Simulation summary

| crystal | space group | theory | computed onset above band gap [eV] | onset of direct absorption at 10 per μm [eV] | direct absorption at 589 nm [per μm] | efficiency of an ideal solar cell 0.5 μm thick by direct absorption [%] |
|---|---|---|---|---|---|---|
| RbGdTe4 | P4/nbm | r2SCAN+rVV10 shifted to the HSE06 gap | 0.97 | 1.89 | 16 | 11.4 |